Formula; Space group; Method; Electronic heat capacity coefficient γ [mJ/(mol K²)]
Sc-Ru-Co compound ScRu2Co; P4/mmm; PBEsol+DMFT; 19.028
Ta3Ni; Pm-3n; PBEsol+DMFT; 8.076